Computed values

SnAlAgS₄ in Imma, no. 74 by HSE06 + SOC => undoped conductivity over relaxation time (a, 900 K) 0.0021 ×10¹⁸ per Ω m s, undoped conductivity over relaxation time (b, 900 K) 0.0019 ×10¹⁸ per Ω m s, undoped conductivity over relaxation time (c, 900 K) 0.0020 ×10¹⁸ per Ω m s
rhenium nitride tetrachloride in I4, no. 79 by HSE06 + SOC => undoped conductivity over relaxation time (a, 900 K) 0.00014 ×10¹⁸ per Ω m s, undoped conductivity over relaxation time (c, 900 K) 4.6e-05 ×10¹⁸ per Ω m s
MoW₃S₈ in P-6m2, no. 187 by HSE06 + SOC => undoped conductivity over relaxation time (a, 600 K) 2.1e-05 ×10¹⁸ per Ω m s, undoped conductivity over relaxation time (a, 900 K) 0.0025 ×10¹⁸ per Ω m s
Sc3TlC in Pm-3m by HSE06 + SOC => undoped conductivity over relaxation time (300 K) 5.6 ×10¹⁸ per Ω m s, undoped conductivity over relaxation time (600 K) 8.5 ×10¹⁸ per Ω m s, undoped conductivity over relaxation time (900 K) 13 ×10¹⁸ per Ω m s
β-ZrSi in Cmcm by HSE06 + SOC => undoped conductivity over relaxation time (c, 300 K) 330 ×10¹⁸ per Ω m s, undoped conductivity over relaxation time (c, 600 K) 330 ×10¹⁸ per Ω m s, undoped conductivity over relaxation time (c, 900 K) 330 ×10¹⁸ per Ω m s
Ta₂Lu₂O₇ in Fd-3m, no. 227 by r2SCAN + SOC (remark: The undoped crystal's own electrons and holes change the coefficient by 10 μV/K or more up to 10²⁰ per cm³ at 300 K, up to 10²¹ at 600 K and up to 10²¹ at 900 K, and the second set's often at heavier doping and lower temperature too. Those values hang on the overlap, and on giving electrons and holes the same relaxation time. r2SCAN can close a real gap. HSE06 gives these bands no gap) => undoped conductivity over relaxation time (300 K) 20 ×10¹⁸ per Ω m s, undoped conductivity over relaxation time (600 K) 22 ×10¹⁸ per Ω m s, undoped conductivity over relaxation time (900 K) 25 ×10¹⁸ per Ω m s
PtBa in P6₃/mmc, no. 194 by r2SCAN + SOC (remark: The undoped crystal's own electrons and holes change the coefficient by 10 μV/K or more up to 10²¹ per cm³ at 300 K, up to 10²¹ at 600 K and up to 10²¹ at 900 K, and the second set's often at heavier doping and lower temperature too. Those values, of which some even have their sign reversed, hang on the overlap, and on giving electrons and holes the same relaxation time. HSE06 gives these bands no gap) => undoped conductivity over relaxation time (a, 300 K) 83 ×10¹⁸ per Ω m s, undoped conductivity over relaxation time (a, 600 K) 83 ×10¹⁸ per Ω m s, undoped conductivity over relaxation time (a, 900 K) 85 ×10¹⁸ per Ω m s, undoped conductivity over relaxation time (c, 300 K) 110 ×10¹⁸ per Ω m s, undoped conductivity over relaxation time (c, 600 K) 130 ×10¹⁸ per Ω m s, undoped conductivity over relaxation time (c, 900 K) 160 ×10¹⁸ per Ω m s
Ga2Se5 in C2/m by r2SCAN + SOC => undoped conductivity over relaxation time (900 K) 0.0017 ×10¹⁸ per Ω m s
AgTeO3 in P21/m by r2SCAN + SOC => undoped conductivity over relaxation time (900 K) 0.00036 ×10¹⁸ per Ω m s
BiGeTe₃ in C2/m, no. 12 by HSE06 + SOC => undoped conductivity over relaxation time (best conducting, 300 K) 12 ×10¹⁸ per Ω m s, undoped conductivity over relaxation time (best conducting, 600 K) 34 ×10¹⁸ per Ω m s, undoped conductivity over relaxation time (best conducting, 900 K) 60 ×10¹⁸ per Ω m s, undoped conductivity over relaxation time (second, 300 K) 3.5 ×10¹⁸ per Ω m s, undoped conductivity over relaxation time (second, 600 K) 8.6 ×10¹⁸ per Ω m s, undoped conductivity over relaxation time (second, 900 K) 13 ×10¹⁸ per Ω m s
InBaAsO in Pmc2₁, no. 26 by HSE06 + SOC => undoped conductivity over relaxation time (a, 600 K) 0.00021 ×10¹⁸ per Ω m s, undoped conductivity over relaxation time (a, 900 K) 0.013 ×10¹⁸ per Ω m s, undoped conductivity over relaxation time (b, 600 K) 6.4e-05 ×10¹⁸ per Ω m s, undoped conductivity over relaxation time (b, 900 K) 0.0036 ×10¹⁸ per Ω m s, undoped conductivity over relaxation time (c, 600 K) 0.00016 ×10¹⁸ per Ω m s, undoped conductivity over relaxation time (c, 900 K) 0.0094 ×10¹⁸ per Ω m s
BaAg2GeS4 in I-42m by HSE06 + SOC => undoped conductivity over relaxation time (900 K) 0.00010 ×10¹⁸ per Ω m s
NiZr₂P₂ in P6₃/mmc, no. 194 by HSE06 + SOC => undoped conductivity over relaxation time (a, 300 K) 140 ×10¹⁸ per Ω m s, undoped conductivity over relaxation time (a, 600 K) 140 ×10¹⁸ per Ω m s, undoped conductivity over relaxation time (a, 900 K) 150 ×10¹⁸ per Ω m s, undoped conductivity over relaxation time (c, 300 K) 130 ×10¹⁸ per Ω m s, undoped conductivity over relaxation time (c, 600 K) 130 ×10¹⁸ per Ω m s, undoped conductivity over relaxation time (c, 900 K) 140 ×10¹⁸ per Ω m s
Zn₂Sr₂O₂TeSe in P3m1, no. 156 by r2SCAN + SOC => undoped conductivity over relaxation time (600 K) 2.6e-05 ×10¹⁸ per Ω m s, undoped conductivity over relaxation time (900 K) 0.0022 ×10¹⁸ per Ω m s
lithium zinc antimonide in F-43m, no. 216 by HSE06 + SOC => undoped conductivity over relaxation time (600 K) 7.6e-05 ×10¹⁸ per Ω m s, undoped conductivity over relaxation time (900 K) 0.0069 ×10¹⁸ per Ω m s
Ba3TeS2 in P-3m1 by r2SCAN + SOC => undoped conductivity over relaxation time (a, 900 K) 0.00033 ×10¹⁸ per Ω m s, undoped conductivity over relaxation time (c, 900 K) 0.00024 ×10¹⁸ per Ω m s
Ge₂TeSe in Pmc2₁, no. 26 by HSE06 + SOC => undoped conductivity over relaxation time (a, 300 K) 0.0033 ×10¹⁸ per Ω m s, undoped conductivity over relaxation time (a, 600 K) 0.40 ×10¹⁸ per Ω m s, undoped conductivity over relaxation time (a, 900 K) 2.5 ×10¹⁸ per Ω m s, undoped conductivity over relaxation time (b, 300 K) 0.0015 ×10¹⁸ per Ω m s, undoped conductivity over relaxation time (b, 600 K) 0.22 ×10¹⁸ per Ω m s, undoped conductivity over relaxation time (b, 900 K) 1.6 ×10¹⁸ per Ω m s
GeAs4Se7 in P-3m1 by HSE06 + SOC => undoped conductivity over relaxation time (600 K) 0.013 ×10¹⁸ per Ω m s, undoped conductivity over relaxation time (900 K) 0.17 ×10¹⁸ per Ω m s
Sc₄Se₅S in C2/m, no. 12 by HSE06 + SOC => undoped conductivity over relaxation time (best conducting, 300 K) 0.0012 ×10¹⁸ per Ω m s, undoped conductivity over relaxation time (best conducting, 600 K) 0.16 ×10¹⁸ per Ω m s, undoped conductivity over relaxation time (best conducting, 900 K) 1.0 ×10¹⁸ per Ω m s, undoped conductivity over relaxation time (second, 300 K) 0.0012 ×10¹⁸ per Ω m s, undoped conductivity over relaxation time (second, 600 K) 0.15 ×10¹⁸ per Ω m s, undoped conductivity over relaxation time (second, 900 K) 0.98 ×10¹⁸ per Ω m s
AuYGe in P6₃mc, no. 186 by r2SCAN + SOC (remark: The undoped crystal's own electrons and holes change the coefficient by 10 μV/K or more up to 10²⁰ per cm³ at 300 K, up to 10²⁰ at 600 K and up to 10²⁰ at 900 K, and the second set's often at heavier doping and lower temperature too. Those values, of which some even have their sign reversed, hang on the overlap, and on giving electrons and holes the same relaxation time. r2SCAN can close a real gap. HSE06 gives these bands no gap) => undoped conductivity over relaxation time (a, 300 K) 32 ×10¹⁸ per Ω m s, undoped conductivity over relaxation time (a, 600 K) 38 ×10¹⁸ per Ω m s, undoped conductivity over relaxation time (a, 900 K) 45 ×10¹⁸ per Ω m s, undoped conductivity over relaxation time (c, 300 K) 13 ×10¹⁸ per Ω m s, undoped conductivity over relaxation time (c, 600 K) 17 ×10¹⁸ per Ω m s, undoped conductivity over relaxation time (c, 900 K) 23 ×10¹⁸ per Ω m s
ScCuOSe in P4/nmm, no. 129 by r2SCAN + SOC => undoped conductivity over relaxation time (a, 900 K) 0.0038 ×10¹⁸ per Ω m s, undoped conductivity over relaxation time (c, 900 K) 0.0023 ×10¹⁸ per Ω m s
NiPt₂Ge in Fmmm, no. 69 by r2SCAN + SOC (remark: The undoped crystal's own electrons and holes change the coefficient by 10 μV/K or more up to 10²¹ per cm³ at 300 K, up to 10²¹ at 600 K and up to 10²¹ at 900 K, and the second set's often at heavier doping and lower temperature too. Those values, of which some even have their sign reversed, hang on the overlap, and on giving electrons and holes the same relaxation time. HSE06 gives these bands no gap) => undoped conductivity over relaxation time (a, 300 K) 34 ×10¹⁸ per Ω m s, undoped conductivity over relaxation time (a, 600 K) 47 ×10¹⁸ per Ω m s, undoped conductivity over relaxation time (a, 900 K) 63 ×10¹⁸ per Ω m s, undoped conductivity over relaxation time (b, 300 K) 44 ×10¹⁸ per Ω m s, undoped conductivity over relaxation time (b, 600 K) 56 ×10¹⁸ per Ω m s, undoped conductivity over relaxation time (b, 900 K) 70 ×10¹⁸ per Ω m s
AgCu(BF4)2 in P-3m1 by r2SCAN + SOC (remark: The undoped crystal's own electrons and holes change the coefficient by 10 μV/K or more up to 10¹⁹ per cm³ at 600 K and up to 10²⁰ at 900 K, and the second set's often at heavier doping and lower temperature too. Those values, of which some even have their sign reversed, hang on the gap, and on giving electrons and holes the same relaxation time. r2SCAN usually makes a gap too narrow. HSE06 gives these bands a gap of 3.28 eV; The holes are so heavy that they may hop rather than move in bands, which the calculation assumes) => undoped conductivity over relaxation time (a, 900 K) 0.034 ×10¹⁸ per Ω m s, undoped conductivity over relaxation time (c, 900 K) 0.033 ×10¹⁸ per Ω m s
Sr₅As₄ in Cmce, no. 64 by HSE06 + SOC => undoped conductivity over relaxation time (600 K) 0.00067 ×10¹⁸ per Ω m s, undoped conductivity over relaxation time (900 K) 0.029 ×10¹⁸ per Ω m s
CdZn4Te4Se in Imm2 by HSE06 + SOC => undoped conductivity over relaxation time (a, 900 K) 5.6e-05 ×10¹⁸ per Ω m s, undoped conductivity over relaxation time (b, 900 K) 5.2e-05 ×10¹⁸ per Ω m s, undoped conductivity over relaxation time (c, 900 K) 5.4e-05 ×10¹⁸ per Ω m s
NbNiAs in Pnma by r2SCAN + SOC (remark: The undoped crystal's own electrons and holes change the coefficient by 10 μV/K or more up to 10²¹ per cm³ at 300 K, up to 10²¹ at 600 K and up to 10²¹ at 900 K, and the second set's often at heavier doping and lower temperature too. Those values, of which some even have their sign reversed, hang on the overlap, and on giving electrons and holes the same relaxation time. r2SCAN can close a real gap. HSE06 gives these bands no gap) => undoped conductivity over relaxation time (300 K) 77 ×10¹⁸ per Ω m s, undoped conductivity over relaxation time (600 K) 93 ×10¹⁸ per Ω m s, undoped conductivity over relaxation time (900 K) 110 ×10¹⁸ per Ω m s
SbTeSe in C2/m, no. 12 by HSE06 + SOC => undoped conductivity over relaxation time (third, 300 K) 0.014 ×10¹⁸ per Ω m s, undoped conductivity over relaxation time (third, 600 K) 0.39 ×10¹⁸ per Ω m s, undoped conductivity over relaxation time (third, 900 K) 1.6 ×10¹⁸ per Ω m s
half-Heusler GaPtTa by r2SCAN + SOC (remark: The undoped crystal's own electrons and holes change the coefficient by 10 μV/K or more up to 10¹⁸ per cm³ at 900 K, and the second set's often at heavier doping and lower temperature too. Those values hang on the gap, and on giving electrons and holes the same relaxation time. HSE06 gives these bands a gap of 1.49 eV) => undoped conductivity over relaxation time (600 K) 0.00030 ×10¹⁸ per Ω m s, undoped conductivity over relaxation time (900 K) 0.019 ×10¹⁸ per Ω m s
AgCu3In4Te8 in P1 by r2SCAN + SOC (remark: The undoped crystal's own electrons and holes change the coefficient by 10 μV/K or more up to 10¹⁸ per cm³ at 600 K and up to 10¹⁹ at 900 K, and the second set's often at heavier doping and lower temperature too. Those values, of which some even have their sign reversed, hang on the gap, and on giving electrons and holes the same relaxation time. r2SCAN usually makes a gap too narrow. HSE06 gives these bands a gap of 0.75 eV) => undoped conductivity over relaxation time (third, 300 K) 0.0028 ×10¹⁸ per Ω m s, undoped conductivity over relaxation time (third, 600 K) 0.13 ×10¹⁸ per Ω m s, undoped conductivity over relaxation time (third, 900 K) 0.53 ×10¹⁸ per Ω m s
NiSi64 in P-43m by r2SCAN + SOC (remark: The undoped crystal's own electrons and holes change the coefficient by 10 μV/K or more up to 10¹⁸ per cm³ at 600 K and up to 10¹⁹ at 900 K, and the second set's often at heavier doping and lower temperature too. Those values, of which some even have their sign reversed, hang on the gap, and on giving electrons and holes the same relaxation time. HSE06 gives these bands a gap of 0.98 eV) => undoped conductivity over relaxation time (300 K) 7.3e-05 ×10¹⁸ per Ω m s, undoped conductivity over relaxation time (600 K) 0.040 ×10¹⁸ per Ω m s, undoped conductivity over relaxation time (900 K) 0.40 ×10¹⁸ per Ω m s
In₄As₃P in Pmm2, no. 25 by HSE06 + SOC => undoped conductivity over relaxation time (900 K) 0.12 ×10¹⁸ per Ω m s
SnIn₅Sb₃Te in P1, no. 1 by r2SCAN + SOC (remark: The undoped crystal's own electrons and holes change the coefficient by 10 μV/K or more up to 10¹⁹ per cm³ at 300 K, up to 10¹⁹ at 600 K and up to 10²⁰ at 900 K, and the second set's often at heavier doping and lower temperature too. Those values, of which some even have their sign reversed, hang on the gap, and on giving electrons and holes the same relaxation time. r2SCAN usually makes a gap too narrow. HSE06 gives these bands a gap of 0.12 eV) => undoped conductivity over relaxation time (third, 300 K) 0.40 ×10¹⁸ per Ω m s, undoped conductivity over relaxation time (third, 600 K) 1.1 ×10¹⁸ per Ω m s, undoped conductivity over relaxation time (third, 900 K) 1.9 ×10¹⁸ per Ω m s